First-principles data

MnTa₅ [Cmmm], -4.5% (001) biaxial strain | DFT-PBEsol | volume: 16 Å³ per atom
Fe₂K₃Se₄ [Pnma] | r²SCAN+rVV10 | electron density of states mass: 6.1 m_e | effective density of conduction states at 300 K: 3.7e+20 per cm³ | distance to the next conduction band of its spin: 0.00 eV | hole mass: 17 m_e | hole density of states mass: 10 m_e | effective density of valence states at 300 K: 8e+20 per cm³
VAgF₆ [R3̄] | DFT-HSE06 | calculated least direct gap: 2.21 eV | calculated band gap with spin-orbit coupling: 2.16 eV
Sr2NiSbO6 [C2/m] | r²SCAN+U | quadrupole coupling size (Ni): 8.70 MHz | highest NQR line (Ni): 4.35 MHz | field gradient Vzz (Sb): -9.74 ×10²¹ V/m² | field gradient's asymmetry (Sb): 0.09 | quadrupole coupling size (Sb): 128 MHz | highest NQR line (Sb): 38.3 MHz
RuIn₃Na₄O₈ [R3̄m] | DFT-HSE06 | calculated band gap: 1.8 eV
W₃Ta₂Nb [Cmm2] | DFT (LDA) | density of states within about 0.2 eV of the Fermi level: 0.684 states/eV per atom
amorphous Hf54Ti46 oxide | r²SCAN+rVV10 (remark: a learned potential made the glass; this method failed its lab check; its conductivities tend to be low) | Allen-Feldman thermal conductivity at 300 K: 0.913 W/(m K) | thermal diffusivity at 300 K: 0.350 mm²/s
TiAsO₄ [Cm] | r²SCAN+SOC | valence spin splitting: 0.00 meV | conduction spin splitting: 3 meV
Na3AcS3 [R-3] | r²SCAN+rVV10 | mean electron mass: 0.38 electron masses
AuTa₄C₂S [P6̄m2] | MACE-MPA-0 (machine-learned potential) (remark: doubtful: it relaxed to a cell whose proportions differ from the given one's by over 8%) | lowest optical phonon at the zone centre (negative if imaginary): 30.70 cm⁻¹
Mn₃Cu₃Te₂O₁₆ [Cm] | DFT-HSE06 | sizes of the largest moments within atomic spheres (Mn): 2.66 μB | sizes of the largest moments within atomic spheres (Cu): 1.04 μB | sizes of the largest moments within atomic spheres (O): 0.23 μB
Zn₅Ir₂Ba [Immm] | DFT-r2SCAN | plasma frequency: 4.13 eV | rms Fermi velocity: 5.54 ×10⁵ m/s | resistivity times mean free path: 18.7 ×10⁻¹⁶ Ω m² | lowest plasma frequency: 3.35 eV | highest plasma frequency: 4.75 eV | resistivity times mean free path along best axis: 14.3 ×10⁻¹⁶ Ω m²
CuYBaS₃ [Cmcm] | an optimally tuned hybrid (PBE-based) | tuned share of exact exchange at short range: 31.6 % | spread of the Wannier function that it's tuned on: 2.44 Å²
Ba₃GeO [I4/mcm] | r²SCAN+rVV10 shifted to the HSE06 gap | calculated onset above band gap: 0.02 eV | onset of direct absorption at 10 per μm: 0.98 eV | direct absorption at 589 nm: 41 per μm | efficiency of an ideal solar cell 0.5 μm thick by direct absorption: 5.7 %
Y0.5Sc0.5B2 [P6/mmm], random alloy | DFT-r2SCAN | volume: 11 Å³ per atom
InFeHf₂ [P4/mmm] | DFT-r2SCAN | site moments (Hf): -0.26 μB | site moments (Fe): 1.88 μB | site moments (In): 0.03 μB
BaPbO₃ (barium lead oxide) [Imma], n-type carriers | r²SCAN+SOC (remark: The undoped crystal's own electrons and holes change the coefficient by 10 μV/K or more up to 10¹⁸ per cm³ at 300 K, up to 10¹⁹ at 600 K and up to 10²⁰ at 900 K, and the second set's often at heavier doping and lower temperature too. Those values hang on the gap, and on giving electrons and holes the same relaxation time. r2SCAN usually makes a gap too narrow. HSE06 gives these bands a gap of 0.49 eV) | Seebeck coefficient at 300 K (doping 1e+18 per cm³): -386 μV/K | Seebeck coefficient at 300 K (doping 1e+19 per cm³): -220 μV/K | Seebeck coefficient at 300 K (doping 1e+20 per cm³): -71 μV/K
IrW₂Ta₂ [I4/mmm] | DFT-r2SCAN | lowest optical phonon at the zone centre (negative if imaginary): 97.68 cm⁻¹
ReLa₂O₅ [I4/m] | DFT-r2SCAN | elastic constant (C11): 245 GPa | elastic constant (C12): 89.1 GPa | elastic constant (C13): 101 GPa | elastic constant (C33): 228 GPa | elastic constant (C44): 55.1 GPa | elastic constant (C66): 60.4 GPa
Sn₂Mg₂BaO₇ [I4/mmm] | DFT-r2SCAN | electrons per atom (filled shells, Ba 5p): 5.9 | band centre from the valence band top (filled shells, Ba 5p): -10.85 eV | electrons per atom (filled shells, Sn 5s): 0.6 | band centre from the valence band top (filled shells, Sn 5s): -6.88 eV | electrons per atom (filled shells, Sn 5p): 0.9 | band centre from the valence band top (filled shells, Sn 5p): -4.19 eV
GaPt₄Sb [P4/mmm] | DFT-r2SCAN | plasma frequency: 6.79 eV | rms Fermi velocity: 10.5 ×10⁵ m/s | resistivity times mean free path: 11.7 ×10⁻¹⁶ Ω m² | lowest plasma frequency: 6.08 eV | highest plasma frequency: 8.02 eV | resistivity times mean free path along best axis: 8.68 ×10⁻¹⁶ Ω m²
SnTi₂BaO₆ [R3m] | DFT-r2SCAN | density: 5.78 g/cm³ | energy above competing phases: 78 meV/atom | cohesive energy: 6.09 eV/atom
L21 AlCo₂Ta, ε_biax = +2% in the (110) plane, all other strains zero | DFT-PBEsol | calculated band gap: 0.0 eV
Al₃In₃Sb₅As [P3m1] | DFT-HSE06 | calculated smallest direct gap: 0.456 eV
UPb₂Cs₂Te₆ [C2/m] | r²SCAN+rVV10 | net moment: 0.0 μB per atom
SrNiZn3 [Pm-3m] | DFT-r2SCAN | permittivity at 633 nm (ε1): 8.1 | permittivity at 633 nm (ε2): 13
GaNb₄C₃ [P6₃/mmc] | DFT-r2SCAN | resistivity at 300 K: 35 μΩ cm
Y₂Si₃ [Imm2] | r²SCAN-L | volume: 21 Å³ per atom
Cu₆Rh [R3̄m] | DFT-r2SCAN (remark: elastically unstable) | density: 9.67 g/cm³
SrPb3OSe3 [P4/mmm] | r²SCAN+rVV10 | shear modulus: 31 GPa | Young's modulus: 78 GPa
TaMoFe [P4/nmm] | DFT-r2SCAN | volume: 15 Å³ per atom
WGa₈O₁₂Se₂ [Pm] | HSE06+D3 | calculated least direct gap: 2.07 eV | density: 6.78 g/cm³ | energy above competing phases: 40 meV/atom